Simulation summary

At the PBEsol level, GaAuBi2 (space group R3m) (remark: without LO-TO splitting) shows an ω_max(Γ) of 167 cm^-1.
At the PBEsol level, ScFe (110) (space group I4/mcm) shows an E_vac − EF of 3.14 eV.
At the OFR2 level, Mg6Ti11BiO30 (space group P1) shows a maximum site-projected spin moment of 0.188 Bohr magnetons.
At the HSE06 + spin-orbit coupling level, positive charge carriers (holes) in SbAsTeSe2 (space group R3m) shows a largest ratio of power factor to scattering time at 300 K of 22 ×10¹⁰ W/(m K² s) and a largest ratio of power factor to scattering time at 600 K of 51 ×10¹⁰ W/(m K² s).
At the HSE03 level, AuCu2AsTe4 (space group I-42m) shows a mean atomic volume of 27.9 Å³/atom.
At the r2SCAN level, Ho2O2(CN2) (space group P-3m1) shows a maximum polar-mode LO frequency ωLO of 2233 cm^-1.
At the r2SCAN level, Ta4MoC4 (space group I4/m) shows a heat of formation of -0.62 eV per atom.
At the r2SCAN + spin-orbit coupling level, LaSc3S6 (space group P21/m) (remark: The undoped crystal's own electrons and holes change the coefficient by 10 μV/K or more up to 10¹⁸ per cm³ at 900 K, and the second set's often at heavier doping and lower temperature too. Those values hang on the gap, and on giving electrons and holes the same relaxation time. r2SCAN usually makes a gap too narrow. HSE06 gives these bands a gap of 1.45 eV) shows a thermopower of the undoped material at 600 K assuming DOS-proportional scattering of 233 uV/K and a thermopower of the undoped material at 900 K assuming DOS-proportional scattering of 122 uV/K.
At the r2SCAN level, a Nb4N5 contact to Ga2AsP (110) shows an interfacial energy σ of 1.77 J/m^2.
According to PBEsol, the In(Al) defect in AgCuAl2S4 (space group I-42m) (substitution level 1/8) has a ΔE_sub of 1.27 eV.
According to r2SCAN with HSE06 band edges, a ZrIr2 contact to GaN (000-1) (remark: this method failed its lab check) has an Ec − EF at the interface of 0.99 eV and an EF − Ev at the interface of 2.16 eV.
According to PBEsol, Tb5SnTe4 (space group I4/m) has a bulk modulus B0 of 67 GPa.
At the PBEsol level, RbIrSbO6 (space group P312) (remark: doubtful) shows a mean atomic volume of 16.9 Å³/atom.
According to r2SCAN+rVV10 with HSE06 band edges, LaPb3 (110) [Pm-3m]/Ca3AsN (100) [Pnma] (remark: this method failed a lab check: a barrier's change between two metals on one substrate) has an Ec − EF at the interface of 0.96 eV and an EF − Ev at the interface of 0.67 eV.
According to PBEsol, MgAlTi6N8 (space group Fm-3m) (wavelength: 633, thickness: 10) has a b* value of -10, a C*ab of 19, a solar absorptance of a flat surface of 42 %, a light transmittance τv of a layer of thickness 10 nm under daylight illumination of 70 %, a width of the photon-energy interval showing hyperbolic behaviour of 0.00 eV and a reflectance difference between polarizations at 633 nm of 0 points.
According to r2SCAN, Y6GaS4 (space group Cmcm) has a shortest Y–S bond length of 2.71 Å and a shortest Y–Ga bond length of 2.95 Å.
At the r2SCAN level, ordered YAs0.2Sb0.8 (space group I4/mmm) shows a heat of formation of -1.48 eV per atom.
According to r2SCAN+rVV10, CaInBi (space group Cmcm) has an absolute value of eQV_zz/h at the indium nucleus of 289 MHz, a highest In NQR frequency of 45.7 MHz, a Vzz(Bi) of -40.3 ×10²¹ V/m², an asymmetry parameter η of the Bi EFG tensor of 0.07, an absolute value of eQV_zz/h at the bismuth nucleus of 411 MHz and a highest Bi NQR frequency of 68.5 MHz.
According to r2SCAN, CaY3Co (space group C2/m) has a Vzz(Ca) of 1.99 ×10²¹ V/m², an asymmetry parameter η of the Ca EFG tensor of 0.22, an absolute value of eQV_zz/h at the calcium nucleus of 1.97 MHz, a highest Ca NQR frequency of 0.420 MHz, a Vzz(Co) of 2.86 ×10²¹ V/m² and an asymmetry parameter η of the Co EFG tensor of 0.71.
At the r2SCAN level, the Ag(Nb) defect in glassy Nb28.57O71.43 (averaged over sites, Fermi level at the valence band maximum, referenced to fcc Ag and bcc Nb) (remark: the same calculation in HSE06 failed its lab check; a learned potential made the glass) shows a defect formation energy (q = 0) of 11.33 eV, a defect formation energy (q = -1) of 12.42 eV, a defect formation energy (q = -2) of 13.50 eV, a defect formation energy (q = -3) of 14.81 eV and a defect formation energy (q = -4) of 16.49 eV.
At the r2SCAN+D4 level, SiI4 (space group Pa-3) shows a calculated smallest direct gap of 3.14 eV.
At the r2SCAN level, NbV2Sn (space group P4/mmm) shows an absolute value of eQV_zz/h at the vanadium nucleus of 4.88 MHz, a highest V NQR frequency of 1.04 MHz, a Vzz(Sn) of -12.2 ×10²¹ V/m² and an asymmetry parameter η of the Sn EFG tensor of 0.00.
At the r2SCAN with HSE06 band edges level, the O(i) defect in Ba3Hf2O7 (space group I4/mmm) shows a transition level ε(0/2-) measured from the VBM of 2.50 eV and a transition level ε(0/2-) measured down from the CBM of 2.69 eV.
At the rev-vdW-DF2 level, calcium astatide (space group P-3m1) (ε_biax = +2% in the (0001) plane) shows a mean atomic volume of 44.1 Å³/atom.
According to r2SCAN+U shifted to the HSE06 gap, TlCoGaO4 (space group Imma) has a calculated onset energy in excess of the band gap Eg of 1.08 eV, a direct optical absorption onset E_onset at 10 μm⁻¹ of 3.25 eV, a 589 nm absorption coefficient due to k-conserving transitions of 0.39 per μm and a photovoltaic efficiency limit of a 0.5 μm film from direct optical transitions of 10.6 %.
According to r2SCAN+rVV10, Nb4O5 (100) [P42/nmc] on a BeO (11-20) [P63mc] substrate has a minimum atom–atom distance between film and substrate of 1.58 Å and an interface dipole of 0.49 eV.
According to r2SCAN, Hf2GaN (space group P63/mmc) has a heat of formation of -1.22 eV per atom.
At the r2SCAN level, Ir5LiAl4 (space group P4/mmm) shows a density of states within about 0.2 eV of the Fermi energy of 0.238 states/eV per atom.
According to r2SCAN, a dilute Cu impurity in L12 TaCo3 (space group Pm-3m) has an enthalpy of solution of Cu of 0.16 eV, a dissolution energy of copper at saturation of 0.16 eV, a ΔV per Cu atom of 0.9 Å3 and a ΔH_sol(saturation) − ΔH_sol(elemental reference) of 0.00 eV.
According to r2SCAN, Pt3In2Bi (space group Cmcm) has a Vzz(In) of 8.25 ×10²¹ V/m², an asymmetry parameter η of the In EFG tensor of 0.33, an absolute value of eQV_zz/h at the indium nucleus of 154 MHz, a highest In NQR frequency of 25.4 MHz and an asymmetry parameter η of the Bi EFG tensor of 1.
At the r2SCAN+D3(BJ)-ATM+SOC level, CsIBr (space group Cm) (remark: doubtful) shows a CBM effective mass of 0.81 m₀.
According to r2SCAN+SOC, AlB3Sb3As (space group Pm) has a density of states within about 0.4 eV of the Fermi energy of 0.079 states/eV per atom.